With EAM (force field), we obtain for CoPtCu in P4mm a lowest q = 0 optical phonon frequency ν$_{opt}$ (minus sign if imaginary) of 62.62 cm-1.
With r2SCAN+rVV10, we obtain for TaVGe in P4/nmm a volume per atom of 15 Å^3/atom.